First-principles data

With r2SCAN, harmonic, at constant volume, we obtain for HfNbC2 [#166] a C_V(298 K) from r2SCAN harmonic phonons of 74.4 J/(mol K). With r2SCAN, harmonic, at constant volume, we obtain for Pt2MoO4 [#15] a C_V(298 K) from r2SCAN harmonic phonons of 131.6 J/(mol K).